Calculated properties

At the r²SCAN level, pyrite-type magnesium peroxide (remark: The zero-point shift is larger than 1.5 eV, far beyond any that we have tested, so it's doubtful) shows a hole Fröhlich polaron binding energy of 402 meV and an electron polaron binding energy (Fröhlich model) of 342 meV.
At the r²SCAN level, CuGaSeTe [Cc] shows a hole Fröhlich polaron binding energy of 6 meV and an electron polaron binding energy (Fröhlich model) of 3 meV.